Simulation summary

Co4Ni15Cu [P4/mmm]
functional: r2SCAN meta-GGA
energy above hull: 27 meV/atom
cohesive energy: 4.61 eV/atom
states at Fermi level: 1.05 per eV per atom
unenhanced Sommerfeld coefficient: 49.4 mJ/(mol K²)
density: 9.21 g/cm³

CuYZr [Cmcm, no. 63]
functional: r2SCAN meta-GGA
energy above hull: 52 meV/atom
cohesive energy: 4.68 eV/atom
states at Fermi level: 0.68 per eV per atom
unenhanced Sommerfeld coefficient: 4.80 mJ/(mol K²)
density: 6.19 g/cm³

Gd₄Ge₆Zn₅ [Cmc2₁, no. 36]
functional: r2SCAN meta-GGA
energy above hull: 0.0 meV/atom
cohesive energy: 3.73 eV/atom
states at Fermi level: 0.08 per eV per atom
unenhanced Sommerfeld coefficient: 2.9 mJ/(mol K²)
density: 7.62 g/cm³

Gd2RuSi2 [C2/m]
functional: r2SCAN meta-GGA
energy above hull: 0.0 meV/atom
cohesive energy: 5.60 eV/atom
states at Fermi level: 0.47 per eV per atom
unenhanced Sommerfeld coefficient: 5.55 mJ/(mol K²)
density: 7.76 g/cm³

AuNi₂Zn₃ [P4/mmm, no. 123]
functional: r2SCAN meta-GGA
energy above hull: 21 meV/atom
cohesive energy: 3.08 eV/atom
states at Fermi level: 0.36 per eV per atom
unenhanced Sommerfeld coefficient: 5.04 mJ/(mol K²)
density: 10.89 g/cm³
formation energy with spin-orbit coupling: -0.230 eV/atom

MnPdTe6 [R-3]
functional: r²SCAN+rVV10
energy above hull: 124 meV/atom
cohesive energy: 3.03 eV/atom
states at Fermi level: 0.46 per eV per atom
unenhanced Sommerfeld coefficient: 8.72 mJ/(mol K²)
density: 7.49 g/cm³
formation energy with spin-orbit coupling: -0.163 eV/atom

Fe₆Ge₆Y [Cmcm, no. 63]
functional: r2SCAN meta-GGA
energy above hull: 2 meV/atom
cohesive energy: 4.47 eV/atom
states at Fermi level: 0.35 per eV per atom
unenhanced Sommerfeld coefficient: 10.8 mJ/(mol K²)
density: 7.70 g/cm³

Au₂Ba₈RhSb [P2/m, no. 10]
functional: r2SCAN meta-GGA
energy above hull: 70 meV/atom
cohesive energy: 3.16 eV/atom
states at Fermi level: 0.60 per eV per atom
unenhanced Sommerfeld coefficient: 17.2 mJ/(mol K²)
density: 4.85 g/cm³
formation energy with spin-orbit coupling: -0.562 eV/atom

MgNi₂Sc₈ [C2/m, no. 12]
functional: r2SCAN meta-GGA
energy above hull: 38 meV/atom
cohesive energy: 4.09 eV/atom
states at Fermi level: 0.73 per eV per atom
unenhanced Sommerfeld coefficient: 19.0 mJ/(mol K²)
density: 3.45 g/cm³

CoGeMnNi [F-43m, no. 216]
functional: r2SCAN meta-GGA
energy above hull: 13 meV/atom
cohesive energy: 4.41 eV/atom
states at Fermi level: 0.25 per eV per atom
unenhanced Sommerfeld coefficient: 2.32 mJ/(mol K²)
density: 8.43 g/cm³

AlIr₂Li₂Mg₃ [P-4m2, no. 115]
functional: r2SCAN meta-GGA
energy above hull: 2 meV/atom
cohesive energy: 3.74 eV/atom
states at Fermi level: 0.29 per eV per atom
unenhanced Sommerfeld coefficient: 5.36 mJ/(mol K²)
density: 6.86 g/cm³
formation energy with spin-orbit coupling: -0.462 eV/atom

Fe₃Ir₈ [C2/m, no. 12]
functional: r2SCAN meta-GGA
energy above hull: 27 meV/atom
cohesive energy: 6.55 eV/atom
states at Fermi level: 0.68 per eV per atom
unenhanced Sommerfeld coefficient: 17.6 mJ/(mol K²)
density: 18.77 g/cm³
formation energy with spin-orbit coupling: -0.098 eV/atom

AlAu₆Ge [I4/mmm, no. 139]
functional: r2SCAN meta-GGA
energy above hull: 92 meV/atom
cohesive energy: 3.54 eV/atom
states at Fermi level: 0.29 per eV per atom
unenhanced Sommerfeld coefficient: 5.52 mJ/(mol K²)
density: 15.16 g/cm³
formation energy with spin-orbit coupling: -0.046 eV/atom

PPdY [P6₃/mmc, no. 194]
functional: r2SCAN meta-GGA
energy above hull: 0.0 meV/atom
cohesive energy: 5.26 eV/atom
states at Fermi level: 0.27 per eV per atom
unenhanced Sommerfeld coefficient: 1.89 mJ/(mol K²)
density: 6.67 g/cm³

AsLa₅Pd₂ [I4/mcm, no. 140]
functional: r2SCAN meta-GGA
energy above hull: 98 meV/atom
cohesive energy: 4.64 eV/atom
states at Fermi level: 1.06 per eV per atom
unenhanced Sommerfeld coefficient: 20.00 mJ/(mol K²)
density: 7.25 g/cm³

La2Ni4AgSb3 [P-4m2]
functional: r2SCAN meta-GGA
energy above hull: 24 meV/atom
cohesive energy: 4.35 eV/atom
states at Fermi level: 0.44 per eV per atom
unenhanced Sommerfeld coefficient: 10.5 mJ/(mol K²)
density: 8.29 g/cm³
formation energy with spin-orbit coupling: -0.652 eV/atom